First-principles data

r2SCAN predicts that TaRu2Au (P4/mmm) has an absorption cross section per particle volume (C$_{abs}$/V) for a small sphere immersed in water, 400 to 700 nm of 6.8 μm²/μm³ and an absorption cross section per particle volume (C$_{abs}$/V) for a small sphere immersed in water, 700 to 1350 nm of 3.4 μm²/μm³. r2SCAN predicts that IrCuGe24Si32P6 (P1) has a formation energy from the elements of 0.0 eV per atom. PET-MAD-S 1.6 (machine-learned potential) predicts that monoclinic Cs$_4$AuHCl$_2$ (P2/m, no. 10) has a formation energy from the elements of -1.2 eV per atom. r2SCAN gives CaAlPO (Pmc21) a high-frequency dielectric constant of 4.98, a phonon contribution to the static permittivity of 4.50, a refractive index of 2.23, an optical anisotropy Δn of 0.130, a sub-bandgap reflectance of 0.145 and an optical polarizability of 10.4 Å³ per formula unit. HSE06 gives monoclinic In$_2$CrF$_5$ (C2/m, no. 12) a theoretical direct band gap of 2.62 eV. r2SCAN gives orthorhombic Sr$_2$Zn$_3$Ge (Pmm2, no. 25) a luminous transmittance T$_{lum}$ for a 10 nm thin film of 43 %, a spectral width of the indefinite-permittivity range of 0.00 eV and an interband ε$_2$ averaged over 800–2500 nm of 23. r²SCAN+rVV10 predicts that monoclinic C$_8$H$_{12}$Cl$_6$N$_4$O$_2$Re (P2$_1$/c, no. 14) has a N 2p orbital occupancy per atom of 3.1, an occupied N 2p band center relative to the valence band maximum of -5.64 eV, a H 1s orbital occupancy per atom of 0.5, an occupied H 1s band center relative to the valence band maximum of -7.32 eV, a Cl 3p orbital occupancy per atom of 5.5 and an occupied Cl 3p band center relative to the valence band maximum of -2.63 eV. r2SCAN predicts that monoclinic Mn$_2$Pd (C2/m, no. 12) has a volume of 15 Å³ per atom. r2SCAN gives Ba2WO5 (Pnma) (at 300 K) a phonon thermal conductivity (κ$_{ph}$) of 1.5 W/(m K), an isotopically pure lattice thermal conductivity of 1.5 W/(m K), a lattice thermal conductivity of a polycrystal with 100 nm grains of 1.4 W/(m K), a lattice component of thermal diffusivity of 0.68 mm²/s, an isochoric heat capacity per unit volume of 2.19 MJ/(m³ K) and a heat-capacity-weighted anharmonic linewidth (% of frequency) of 4.3. r2SCAN gives cubic Sc$_6$Al$_2$CO (Fm$\bar{3}$m, no. 225) an average Sc Bader charge of 1.43 e, an average Al Bader charge of -2.27 e, an average C Bader charge of -2.42 e and an average O Bader charge of -1.58 e. HSE06 predicts that Ca2Sn3O8 (C2/m) has a theoretical direct band gap of 4.18 eV and a theoretical E$_g$ (with SOC) of 4.16 eV. LDA (VWN) gives orthorhombic HfAlGe (Cmcm, no. 63) (+0.75% biaxial strain in the (001) plane) a theoretical E$_{gap}$ of 0.0 eV. r²SCAN+rVV10 with HSE06 band edges gives the rhombohedral RhF$_3$ (10$\bar{1}$4)/tetragonal Ba$_2$HfS$_4$ (001) interface a VBO (RhF$_3$ relative to Ba$_2$HfS$_4$) of -0.48 eV and a CBO (RhF$_3$ relative to Ba$_2$HfS$_4$) of 1.10 eV. r²SCAN+rVV10 predicts that La6CuSe5 (C2/m) has a ρλ product along the least favorable axis of 41.5 ×10⁻¹⁶ Ω m². HSE06 gives LiAcPd2Ge (I-4m2) a theoretical E$_{gap}$ of 0.0 eV. evGW@r²SCAN gives hexagonal HfS$_2$ (P$\bar{6}$m2, no. 187) a strong-absorption onset (α = 10 μm⁻¹) of 2.394 eV, a power reflection coefficient at 589 nm of 25.52 %, a n(193 nm) of 2.885 and an Im(ñ) at 193 nm of 1.201. When HfS2 (P-3m1) is measured, the refractive index is 2.49.